Simulation summary

crystal & symmetry & method & energy of formation [eV/atom] \\
\hline
KAgScCl$_{6}$ & C2 & r²SCAN+rVV10 & -1.81 \\
MgCo$_{4}$Ga$_{11}$ & P2/m & DFT-r2SCAN & -0.20 \\